Crystal & Symmetry & Functional & Remark & Result & measured \\
\hline
C16H18N2O3S & P-1 & r2SCAN+rVV10 & - & convex hull distance ΔE_hull 193 meV/atom; cohesive energy per atom 4.85 eV atom⁻¹; mass per unit volume 1.45 g/cm^3 & - \\
rhombohedral TbSm3K4Te8 & R-3m & r2SCAN+rVV10 & 4f levels left out & convex hull distance ΔE_hull 1 meV/atom; mass per unit volume 5.18 g/cm^3; formation energy E_f calculated with spin–orbit coupling (SOC) -1.656 eV atom⁻¹ & - \\
monoclinic CoLi4GeO6 & C2 & r2SCAN+U & - & convex hull distance ΔE_hull 0.0 meV/atom; mass per unit volume 4.31 g/cm^3 & - \\
orthorhombic Sb4S5Cl2 & Pnma & r2SCAN+rVV10 & - & convex hull distance ΔE_hull 0.0 meV/atom; cohesive energy per atom 3.17 eV atom⁻¹; mass per unit volume 4.19 g/cm^3; formation energy E_f calculated with spin–orbit coupling (SOC) -0.510 eV atom⁻¹ & - \\
I2O5 & P21/c & r2SCAN+rVV10 & - & convex hull distance ΔE_hull 0.0 meV/atom; cohesive energy per atom 2.74 eV atom⁻¹; mass per unit volume 5.29 g/cm^3; formation energy E_f calculated with spin–orbit coupling (SOC) -0.270 eV atom⁻¹ & density = 4.98 g/cm³ (298 K), formation enthalpy = -158.1 kJ/mol (298 K) \\
orthorhombic GaCoSe3 & Pnma & r²SCAN & - & convex hull distance ΔE_hull 48 meV/atom; cohesive energy per atom 3.51 eV atom⁻¹; mass per unit volume 5.41 g/cm^3 & - \\
monoclinic Tl4OIBr & P2_1/m & r2SCAN+rVV10 & - & convex hull distance ΔE_hull 12 meV/atom; cohesive energy per atom 2.94 eV atom⁻¹; mass per unit volume 7.89 g/cm^3; formation energy E_f calculated with spin–orbit coupling (SOC) -0.687 eV atom⁻¹ & - \\
rhombohedral CrAuS2 & R-3m & r²SCAN & - & convex hull distance ΔE_hull 0.0 meV/atom; cohesive energy per atom 3.96 eV atom⁻¹; mass per unit volume 6.74 g/cm^3; formation energy E_f calculated with spin–orbit coupling (SOC) -0.747 eV atom⁻¹ & - \\
monoclinic VCrLa2S6 & P2_1/c & r²SCAN & - & convex hull distance ΔE_hull 19 meV/atom; cohesive energy per atom 5.20 eV atom⁻¹; mass per unit volume 4.60 g/cm^3 & - \\